Computed values

Crystal, Symmetry, Case, Method, "ΔE_form(H_i, q = +1) at the VBM [eV]", "Defect formation energy E_f (EF at midgap, most favorable chemical potentials) [eV]"
PbTiI6, P-1, interstitial H, "the study of a defect (r2SCAN+rVV10, against HSE06's band edges)", 0.24, 1.09